Computed values

[r2SCAN] Ac₂O₂(O₂) (No. 12): unit cell volume (12 atoms) = 212.4 Å³